| Formula | Space group | System | Method | Result |
|---|---|---|---|---|
| RuPt | P4/mmm | - | PBEsol+DMFT | Sommerfeld parameter γ 7.472 mJ/(mol K²) |
| Mg3VO4 | Cmmm | - | r²SCAN+U | phonon entropy Sph(50 K) 1.6 J/(mol K); phonon entropy Sph(100 K) 12.8 J/(mol K); phonon entropy Sph(200 K) 62.4 J/(mol K); phonon entropy Sph(298 K) 114.4 J/(mol K); phonon entropy Sph(600 K) 233.6 J/(mol K); phonon entropy Sph(1000 K) 330.4 J/(mol K) |
| Sr2NdRuO6 | P21/c | - | PET-OMat, by thermodynamic integration | uMLIP-predicted melting point 1354 K; heat of fusion by a universal potential 101 kJ/mol; ΔV/V on melting (uMLIP) 13.4 % |
| cubic Ni₂CoPb | F-43m, no. 216 | - | PBEsol+DMFT | Sommerfeld parameter γ 11.016 mJ/(mol K²) |
| SrZnMn(PO4)2 | P-1 | - | r²SCAN+U | heat capacity at constant volume (50 K) 42 J/(mol K); heat capacity at constant volume (100 K) 104 J/(mol K); heat capacity at constant volume (200 K) 179 J/(mol K); heat capacity at constant volume (298 K) 224 J/(mol K); heat capacity at constant volume (600 K) 286 J/(mol K); heat capacity at constant volume (1000 K) 308 J/(mol K) |
| trigonal Ti₃CoNi₂ | P-3m1, no. 164 | - | DFT (r2SCAN) | distance to the convex hull 59 meV per atom; cohesive energy 5.03 eV atom⁻¹; density of states at the Fermi energy 1.01 per eV per atom; γ_bare 14.34 mJ/(mol K²); ρ 6.59 g/cm^3 |
| orthorhombic ScTiAg | Cmcm, no. 63 | - | DFT (r2SCAN) | distance to the convex hull 105 meV per atom; cohesive energy 3.93 eV atom⁻¹; density of states at the Fermi energy 0.80 per eV per atom; γ_bare 5.67 mJ/(mol K²); ρ 5.85 g/cm^3 |
| tetragonal Mg₃₀NiFeO₃₂ | P4/mmm, no. 123 | - | r²SCAN+U | heat capacity at constant volume (50 K) 32 J/(mol K); heat capacity at constant volume (100 K) 269 J/(mol K); heat capacity at constant volume (200 K) 864 J/(mol K); heat capacity at constant volume (298 K) 1178 J/(mol K); heat capacity at constant volume (600 K) 1472 J/(mol K); heat capacity at constant volume (1000 K) 1549 J/(mol K) |
| Ho6MnBi2 | P-62m | - | r²SCAN+rVV10 | distance to the convex hull 0.0 meV per atom; density of states at the Fermi energy 0.35 per eV per atom; γ_bare 7.38 mJ/(mol K²); ρ 9.74 g/cm^3; net magnetic moment excluding 4f moments 1.1 μB per formula unit; ΔEf with SOC -0.557 eV atom⁻¹ |
| hexagonal W₂MoCrN₄ | P-6m2, no. 187 | (11-20)-oriented surface, film 5.6 angstroms in thickness | PBEsol+DMFT | Sommerfeld parameter γ 25.568 mJ/(mol K²) |
| orthorhombic NbNiAs | Pnma, no. 62 | (001)-oriented surface, film 3.6 angstroms in thickness | PBEsol+DMFT | Sommerfeld parameter γ 12.606 mJ/(mol K²) |
| monoclinic BiNb₂O₆ | C2/m, no. 12 | - | DFT (r2SCAN) | distance to the convex hull 115 meV per atom; cohesive energy 5.98 eV atom⁻¹; density of states at the Fermi energy 0.13 per eV per atom; γ_bare 2.79 mJ/(mol K²); ρ 6.37 g/cm^3; ΔEf with SOC -2.364 eV atom⁻¹ |
| PtAu2Zn8 | C2/m | - | DFT (r2SCAN) | distance to the convex hull 32 meV per atom; cohesive energy 2.46 eV atom⁻¹; density of states at the Fermi energy 0.28 per eV per atom; γ_bare 7.4 mJ/(mol K²); ρ 10.86 g/cm^3; ΔEf with SOC -0.250 eV atom⁻¹ |
| MgPtMoO6 | I41/amd | - | PET-MAD, harmonic, at constant volume, on a structure that the potential relaxed and DFT didn't | harmonic heat capacity at 298 K by a learned potential 165.6 J/(mol K) |
| monoclinic BaPd(SO₄)₂ | C2/m, no. 12 | - | DFT (r2SCAN) | phonon entropy Sph(50 K) 35 J/(mol K); phonon entropy Sph(100 K) 89 J/(mol K); phonon entropy Sph(200 K) 180 J/(mol K); phonon entropy Sph(298 K) 251 J/(mol K); phonon entropy Sph(600 K) 413 J/(mol K); phonon entropy Sph(1000 K) 551 J/(mol K) |
| tetragonal Ni₂Be | I4/mmm, no. 139 | - | r²SCAN, harmonic, at constant volume | constant-volume heat capacity at 298 K (r2SCAN, harmonic approximation) 61.5 J/(mol K) |
| hexagonal Nd₂RhSi₃ | P6/mmm, no. 191 | - | DFT (r2SCAN) | phonon entropy Sph(50 K) 18.0 J/(mol K); phonon entropy Sph(100 K) 60.6 J/(mol K); phonon entropy Sph(200 K) 133.2 J/(mol K); phonon entropy Sph(298 K) 184.8 J/(mol K); phonon entropy Sph(600 K) 283.8 J/(mol K); phonon entropy Sph(1000 K) 359.4 J/(mol K) |
| YNiRh2Ga4 | R-3m | - | DFT (r2SCAN) | distance to the convex hull 82 meV per atom; cohesive energy 4.53 eV atom⁻¹; density of states at the Fermi energy 0.47 per eV per atom; γ_bare 8.88 mJ/(mol K²); ρ 8.22 g/cm^3 |
| triclinic CsRb₆KO | P1, no. 1 | - | DFT (r2SCAN) | distance to the convex hull 26 meV per atom; cohesive energy 1.35 eV atom⁻¹; density of states at the Fermi energy 0.63 per eV per atom; γ_bare 13.32 mJ/(mol K²); ρ 1.78 g/cm^3 |
| SrCoIrP2 | I-4m2 | - | DFT (r2SCAN) | distance to the convex hull 71 meV per atom; cohesive energy 4.95 eV atom⁻¹; density of states at the Fermi energy 0.44 per eV per atom; γ_bare 5.20 mJ/(mol K²); ρ 7.58 g/cm^3; ΔEf with SOC -0.864 eV atom⁻¹ |
| orthorhombic La₂Cu₂In | Pbam, no. 55 | - | DFT (r2SCAN) | distance to the convex hull 8 meV per atom; cohesive energy 3.98 eV atom⁻¹; density of states at the Fermi energy 0.80 per eV per atom; γ_bare 9.40 mJ/(mol K²); ρ 7.08 g/cm^3 |
| cubic Sc₄As₃Se | Pm-3m, no. 221 | - | DFT (r2SCAN) | distance to the convex hull 8 meV per atom; cohesive energy 5.10 eV atom⁻¹; density of states at the Fermi energy 0.24 per eV per atom; γ_bare 4.48 mJ/(mol K²); ρ 4.92 g/cm^3 |
| orthorhombic Na₂CdTe₂ | Ibam, no. 72 | - | r²SCAN+rVV10, harmonic | band-edge frequency ratio f_upper/f_lower of the first phononic bandgap calculated with r2SCAN (1 if no gap exists) 1; phonon zero-point energy computed with the r2SCAN functional 18.9 meV per atom; lattice vibrational entropy (r2SCAN, T = 298 K) 232.5 J/(mol K) |
| double perovskite Ca₂InTaO₆ | - | - | first-order quasi-harmonic phonons in HSE06 (with r²SCAN's k-mesh correction) | B_Reuss at 300 K from HSE06 157.3 GPa; mean αL (HSE06, 300–1000 K) 9.8 ppm/°C; orientationally averaged CLTE at T = 300 K calculated with HSE06 8.5 ppm/°C; average Grüneisen parameter at 300 K (HSE06) 1.55; isobaric molar heat capacity at 300 K using the HSE06 hybrid functional 202 J/(mol K); rate of pressure rise with temperature at constant volume (HSE06, 300 K) 4.09 MPa/K |